1. wurtzite gallium mononitride (space group P63mc), under uniaxial strain of -3% in the [0001] direction: DFT-PBEsol (remark: doubtful) uniaxial stress (tension positive) -10.57 GPa
2. zinc-blende ZnTe, +3% strain along [111], no Poisson relaxation: DFT-PBEsol (remark: doubtful) uniaxial stress (tension positive) 2.727 GPa